DFT results

Crystal  Space group  Theory  Result
VPd6Cu5  Cmmm  DFT-r2SCAN  unit cell volume (Z = 2) 320.1 Å³
Ga4Al2N3As3  P3m1  DFT-PBEsol  unit cell volume 195.7 Å³; number of atoms in the cell 12
Al2B2N3P  Cm  DFT-PBEsol  unit cell volume 171.6 Å³; number of atoms in the cell 16
cobalt palladium silicide CoPd2Si6  I4/mmm  PET-OMat-S (machine-learned potential)  unit cell volume 269.4 Å³; number of atoms in the cell 18
Hg4SSeTe2  Amm2  DFT-HSE06  unit cell volume 504.0 Å³; number of formula units Z 2; volume per atom 31.50 Å³
niobium titanium silicide NbTi3Si4  Pmmm  PET-OMat-S (machine-learned potential)  unit cell volume (Z = 1) 120.5 Å³; volume per atom 15.07 Å³
Ru4Ni intermetallic  Immm  DFT-r2SCAN  unit cell volume (Z = 2) 130.7 Å³
indium aluminum antimonide In4AlSb5  R3m  BLYP+D3  unit cell volume (hexagonal axes) 1074 Å³; number of formula units Z 3; volume per atom 35.79 Å³
CoAgC2  Amm2  DFT-PBE  unit cell volume (8 atoms) 87.13 Å³
fluorite-type NiSi2  -  DFT-PBEsol  unit cell volume 156.5 Å³; number of atoms in the cell 12; volume per atom 13.05 Å³
YFe2NiGa4  R-3m  r2SCAN+rVV10  unit cell volume (hexagonal axes) 373.8 Å³; number of atoms in the cell 24
lead zinc oxide PbZnO2  P4mm  rev-vdW-DF2  unit cell volume 212.9 Å³; number of atoms in the cell 12
strontium copper sulfide SrCu2S2  I4/mmm  DFT-PBEsol  unit cell volume (Z = 2) 172.0 Å³
Cd4OS3  Pmn21  SevenNet-l3i5 (machine-learned potential)  unit cell volume (16 atoms) 376.4 Å³; volume per atom 23.52 Å³
tin germanide SnGe  P6_3mc  DFT (LDA)  unit cell volume (4 atoms) 111.0 Å³; volume per atom 27.74 Å³
Zr2IrGa3 intermetallic  R-3m  PET-OMat-S (machine-learned potential)  unit cell volume (hexagonal axes) 308.4 Å³; number of atoms in the cell 18
cesium technetium hydride Cs3TcH8  I-42m  DFT-r2SCAN  unit cell volume (24 atoms) 408.7 Å³; volume per atom 17.03 Å³
NaCuS2  Pnnm  DFT-r2SCAN  unit cell volume (Z = 2) 157.5 Å³; volume per atom 19.69 Å³
copper silicide Cu3Si2  R-3m  DFT-r2SCAN  unit cell volume (hexagonal axes, 15 atoms) 183.0 Å³
wurtzite AlN  -  DFT-PBE  unit cell volume 42.68 Å³; number of atoms in the cell 4
beta-Sb2Te3  -  PBE+D3  unit cell volume 673.5 Å³; number of atoms in the cell 20
Li(NH3)Cl  Cmc2_1  r2SCAN+rVV10  unit cell volume 274.1 Å³; number of atoms in the cell 24; volume per atom 11.42 Å³
mercury beryllium telluride Hg2BeTe3  Cmc2_1  DFT-r2SCAN  unit cell volume (Z = 4) 729.6 Å³
Rb8K4As3P  Imm2  MACE-MPA-0 (machine-learned potential)  unit cell volume 1308 Å³; number of formula units Z 2
InAl2P2As  P3m1  DFT-r2SCAN  unit cell volume (6 atoms) 137.5 Å³
La2PtNiZn4 intermetallic  Amm2  r2SCAN+rVV10  unit cell volume 305.0 Å³; number of atoms in the cell 16
TiCoIrSn intermetallic  I-4m2  DFT-PBEsol  unit cell volume 116.5 Å³; number of atoms in the cell 8
lanthanum palladium gallium germanide La2Pd4GaGe3  P4mm  DFT-r2SCAN  unit cell volume (10 atoms) 195.5 Å³
C21H14FIO2S  P-1  r2SCAN+rVV10  unit cell volume 855.2 Å³; number of formula units Z 2
SrCdSn intermetallic  P6_3mc  DFT-r2SCAN  unit cell volume (Z = 2) 175.5 Å³
AgIr3O9  P21/m  DFT-r2SCAN  unit cell volume 299.5 Å³; number of formula units Z 2
Cu2ZnSnSe2Te2  Fmm2  PET-OMAD-S (machine-learned potential)  unit cell volume 809.2 Å³; number of formula units Z 4